DFT results

compound	symmetry	case	functional	result
scheelite WCaO4	-	-	r²SCAN	hole Fröhlich mass 3.1 m_0; me* (Fröhlich model) 3.7 m_0
Ag5IrY6	Cmmm	-	r²SCAN	average QTAIM charge of Y 1.61 e; average QTAIM charge of Ir -2.50 e; average QTAIM charge of Ag -1.43 e
La3AuGe3	Imm2	-	r²SCAN	DOS at EF with SOC 0.42 per eV per atom
Sm3Si2O6Cl5	C2/m	neutral Cl monovacancy, Wyckoff position 8j (0.11, 0.21, 0.42), Cl-rich limit	r²SCAN	E_f 4.74 eV